Calculated properties

Ge$_{2}$SbInTe$_{5}$ in P3m1
functional: LDA
volume of the conventional unit cell: 247.0 Å³
number of formula units Z: 1

chalcopyrite magnesium germanium diphosphide
functional: r²SCAN
conventional cell volume: 352.9 Å³
number of atoms in the cell: 16

ThOS in P4/nmm
functional: rVV10
cell volume (Z = 2): 110.1 Å³

cubic diamond (carbon)
functional: LAK
unit-cell volume (8 atoms): 45.77 Å³

WMoN$_{2}$ in Pmm2
functional: PBE
unit cell volume: 41.18 Å³
number of formula units Z: 1
volume per atom: 10.30 Å³

LuPdSn in P-62m
functional: r²SCAN
volume of the conventional unit cell (9 atoms): 187.1 Å³

LiMg2Ga in Fm-3m
functional: r²SCAN
unit cell volume: 289.6 Å³
number of atoms in the cell: 16

BaCu$_{2}$As$_{2}$ in P4/nmm
functional: HISS
cell volume V (Z = 2): 198.8 Å³
volume per atom: 19.88 Å³